1. trigonal ordered MoTaS2.5Te1.5 in P3m1: rVV10 volume of the unit cell (12 atoms) 263.8 Å³, volume per atom 21.98 Å³
2. rock-salt zirconium monoxide: LAK cell volume V 99.70 Å³, number of atoms in the cell 8, volume per atom 12.46 Å³
3. Sc4CuAgGa6 in Fmm2: DFT (PBEsol) unit cell volume (48 atoms) 820.1 Å³, volume per atom 17.08 Å³
4. CaYSn2 in Amm2: DFT (PBEsol) unit cell volume 221.3 Å³, number of formula units Z 2, volume per atom 27.66 Å³
5. tetragonal BaSrBiF2 in I4mm: DFT-LDA volume of the unit cell (10 atoms) 244.2 Å³
6. monoclinic CuMg2WO6 in P21/c: r2SCAN meta-GGA unit-cell volume (20 atoms) 211.2 Å³
7. tetragonal Ag2InBS4 in I-4: SevenNet-l3i5 (machine-learned potential) conventional cell volume (16 atoms) 333.2 Å³
8. orthorhombic Pt2FeNi in Imm2: EAM (force field) (remark: doubtful: it relaxed to a cell whose proportions differ from the given one's by over 8%) unit-cell volume (Z = 2) 97.90 Å³, volume per atom 12.24 Å³
9. tetragonal NaHgAs in P4/nmm: SevenNet-0 (machine-learned potential) (remark: doubtful: it relaxed to a cell whose proportions differ from the given one's by over 8%) volume of the unit cell (6 atoms) 156.2 Å³, volume per atom 26.04 Å³
10. tetragonal Pt2Cu in I4/mmm: HISS cell volume V (6 atoms) 84.36 Å³, volume per atom 14.06 Å³
11. cubic ScRhBi in F-43m: r2SCAN meta-GGA cell volume V (12 atoms) 263.3 Å³
12. α-dicobalt silicide: DFT (PBEsol) unit cell volume (Z = 4) 123.0 Å³, volume per atom 10.25 Å³